First-principles data

When SnAu4Ag (space group No. 216) is calculated with SevenNet-l3i5 (machine-learned potential), the unit cell volume is 492.0 Å³ and the number of atoms in the cell is 24.